DFT results

## Co1 Mo2 O9 Sr3 (Cmcm, No. 63)
PBE+U results
volume of the conventional unit cell (Z = 4): 801.0 Å³
volume per atom: 13.35 Å³

## Pt1 Sr2 (Pnma, No. 62)
DFT (r2SCAN) results
volume of the unit cell (Z = 4): 374.5 Å³

## Au1 In4 Te2 (P-3m1, No. 164)
r2SCAN+rVV10 results
volume of the unit cell (Z = 1): 209.2 Å³

## La2 O12 S3 (R-3c, No. 167)
DFT (r2SCAN) results
unit cell volume (hexagonal axes, 102 atoms): 2001 Å³

## Ba3 Cu1 In1 (C2/m, No. 12)
PET-OMAD-S (machine-learned potential) results
unit-cell volume: 787.3 Å³
number of formula units Z: 4

## Sb4 Te3 (R-3m, No. 166)
r2SCAN+D4 results
cell volume (hexagonal axes): 681.0 Å³
number of formula units Z: 3

## Ga1 In2 S3 Se1 (P3m1, No. 156)
r2SCAN+D3(BJ) results
volume of the conventional unit cell (7 atoms): 172.6 Å³
volume per atom: 24.65 Å³

## KMn6O12 (P-1)
r2SCAN+U results
unit cell volume (Z = 1): 283.3 Å³

## Al2 O6 Sr1 Zr1 (R32, No. 155)
SevenNet-0 (machine-learned potential) results
conventional cell volume (hexagonal axes, Z = 3): 314.9 Å³

## F6 Li1 Os1 (R-3, No. 148)
BEEF-vdW results
volume of the unit cell (hexagonal axes, 24 atoms): 325.8 Å³

## Au6 Cu1 Pd1 Sc4 (I4mm, No. 107)
SevenNet-0 (machine-learned potential) results
cell volume: 436.8 Å³
number of formula units Z: 2

## Al1 C2 Mg1 Zr4 (P-6m2, No. 187)
DFT (PBE) results
unit-cell volume: 146.2 Å³
number of atoms in the cell: 8

## As4 Ba3 Cu2 Mg2 (P-3m1, No. 164)
PET-MAD-S 1.6 (machine-learned potential) results
unit cell volume (11 atoms): 285.2 Å³
volume per atom: 25.93 Å³

## L12 TiIr3
DFT (r2SCAN) results
volume of the unit cell: 57.40 Å³
number of formula units Z: 1
volume per atom: 14.35 Å³

## As1 Mg2 N3 (Cmc2_1, No. 36)
DFT (r2SCAN) results
unit cell volume: 287.3 Å³
number of atoms in the cell: 24

## ordered Ge0.25Si0.75 (R3m, No. 160)
r2SCAN+rVV10 results
cell volume V (hexagonal axes): 247.7 Å³
number of atoms in the cell: 12

## MgAgAs-type TiPtGe
vdW-DF-C09 results
unit-cell volume (Z = 4): 209.9 Å³
volume per atom: 17.49 Å³

## Al4 In1 Rh5 (P4/mmm, No. 123)
r2SCAN-L results
unit cell volume: 140.6 Å³
number of formula units Z: 1

## Al3 Ca3 In2 Zn1 (P-62m, No. 189)
SevenNet-0 (machine-learned potential) results
conventional cell volume: 212.0 Å³
number of atoms in the cell: 9

## KScMnCl6 (P312)
DFT (PBEsol) results
volume of the conventional unit cell: 248.7 Å³
number of atoms in the cell: 9

## Cu1 Ga1 Hg2 S2 Se2 (P1, No. 1)
HISS results
cell volume V: 186.7 Å³
number of formula units Z: 1

## 4H-SnS2
rev-vdW-DF2 results
unit cell volume (Z = 2): 138.4 Å³

## Al2 Mg1 O6 Ti1 (R3, No. 146)
MACE-MPA-0 (machine-learned potential) results
unit cell volume (hexagonal axes, Z = 3): 286.6 Å³

## B2 Mn1 (P6/mmm, No. 191)
DFT (PBEsol) results
remark: not the ground state
unit cell volume (3 atoms): 22.01 Å³
volume per atom: 7.337 Å³